germanium dioxide (GeO2) (Pbcn, No. 60) | r²SCAN | cell volume V (Z = 12): 332.6 Å³ | volume per atom: 9.240 Å³
MgAuIn (P-62m) | r²SCAN | cell volume V: 183.7 Å³ | number of atoms in the cell: 9 | volume per atom: 20.41 Å³
Heusler LaCu2In | WC | cell volume V (Z = 4): 308.6 Å³
BaCaTe2 (R-3m, No. 166) | r2SCAN+rVV10 | cell volume V (hexagonal axes): 447.5 Å³ | number of formula units Z: 3 | volume per atom: 37.29 Å³
LiMnVF6 (P42nm) | r²SCAN | cell volume V (18 atoms): 207.9 Å³
NbPt2 (Cmcm, No. 63) | r²SCAN | cell volume V: 194.3 Å³ | number of formula units Z: 4 | volume per atom: 16.20 Å³
CaAl2TiO6 (P4/mmm, No. 123) | SCAN | cell volume V (10 atoms): 94.68 Å³
SrIn3Ge (I4mm, No. 107) | r²SCAN | cell volume V: 277.3 Å³ | number of formula units Z: 2 | volume per atom: 27.73 Å³
Ba3EuF8 (P4mm, No. 99) | PBE+U | cell volume V: 216.2 Å³ | number of atoms in the cell: 12
tungsten(III) chloride (WCl3) (P-62m, No. 189) | HSE06+D3 | cell volume V (8 atoms): 189.3 Å³
AgSiTe2 (Pc) | r2SCAN+rVV10 | cell volume V: 469.9 Å³ | number of formula units Z: 4
InGaNSb (R3m, No. 160) | MACE-MPA-0 (machine-learned potential) | cell volume V (hexagonal axes, Z = 3): 266.7 Å³
FeCo2Be3Si2 (P4/mmm, No. 123) | r²SCAN | cell volume V: 74.88 Å³ | number of formula units Z: 1
Hf2ON2 (P1, No. 1) | r²SCAN | cell volume V (Z = 4): 250.4 Å³ | volume per atom: 12.52 Å³
Al4Sn (I4/m, No. 87) | TPSS | cell volume V: 184.6 Å³ | number of atoms in the cell: 10
In3AlSb4 (P3m1, No. 156) | HISS+SOC | cell volume V: 263.6 Å³ | number of formula units Z: 1
ordered Ga0.5Al0.5As (Pmn21, No. 31) | GFN1-xTB (tight binding) | cell volume V (8 atoms): 182.5 Å³
CaLaSe2 (P4/mmm, No. 123) | GGA-PBEsol | cell volume V (4 atoms): 105.7 Å³ | volume per atom: 26.43 Å³
Ca2ScCu4Ge3 (P-4m2, No. 115) | SCAN+rVV10 | cell volume V: 175.4 Å³ | number of atoms in the cell: 10
Sn3Zn2Te5 (R-3m, No. 166) | r²SCAN | cell volume V (hexagonal axes, 30 atoms): 855.0 Å³
ScRhAgAu (Pmmm) | r²SCAN | cell volume V (Z = 1): 66.16 Å³
Bi2AlTe2BrCl4 (C2/c) | r2SCAN+D4 | cell volume V (Z = 8): 2422 Å³ | volume per atom: 30.27 Å³
Heusler Co2TiSn | optB86b-vdW | cell volume V (16 atoms): 220.6 Å³
TaAgCo4 (F-43m, No. 216) | GGA-PBEsol | cell volume V: 291.2 Å³ | number of atoms in the cell: 24
Pd3Ga2 (I4/mmm) | r²SCAN | cell volume V (Z = 2): 145.5 Å³
Pb3HgSe2Te2 (R-3m, No. 166) | HSE06 | cell volume V (hexagonal axes, Z = 3): 724.2 Å³
HfZr3O8 (P-4m2, No. 115) | vdW-DF-cx | cell volume V: 134.0 Å³ | number of formula units Z: 1 | volume per atom: 11.17 Å³
lithium chromium oxide (LiCrO2) (C2/m, No. 12) | GGA-PBEsol | cell volume V (Z = 2): 67.76 Å³
4H-silicon | PET-MAD-S 1.6 (machine-learned potential) | cell volume V: 161.5 Å³ | number of atoms in the cell: 8 | volume per atom: 20.19 Å³
LiPdGa2 (Fm-3m, No. 225) | SevenNet-l3i5 (machine-learned potential) | cell volume V (Z = 4): 238.0 Å³ | volume per atom: 14.87 Å³
C8H6Te2 (P21/c, No. 14) | rVV10 | cell volume V: 427.0 Å³ | number of atoms in the cell: 32 | volume per atom: 13.34 Å³
NiCoRuSi2 (Pmma, No. 51) | GGA-PBEsol | cell volume V: 122.8 Å³ | number of formula units Z: 2